First-principles data

According to SevenNet-l3i5 (machine-learned potential), intermetallic MnRuPtGa [R3m, no. 160] has a unit cell volume (hexagonal axes, Z = 3) of 172.2 Å³.
At the MACE-MPA-0 (machine-learned potential) level, B2 TiRh [Pm3̄m, no. 221] shows a unit cell volume of 30.06 Å³ and a number of atoms in the cell of 2.
At the HSEsol level, Ba₃NiO₄ (barium nickel oxide) [R3̄c, no. 167] shows a unit cell volume (hexagonal axes, Z = 6) of 853.4 Å³ and a volume per atom of 17.78 Å³.
At the PBEsol level, AuSn [Fm-3m] shows a unit cell volume of 180.2 Å³, a number of formula units Z of 4 and a volume per atom of 22.53 Å³.